Formula & Space group & Functional & Result \\
\hline
orthorhombic BaAg2GeS4 & I222 & r2SCAN & unit cell volume (16 atoms) 382.4 Å³ \\
orthorhombic Ti2Nb5Ga3Al20 & Cmmm & r2SCAN & unit cell volume 942.6 Å³; number of formula units Z 2 \\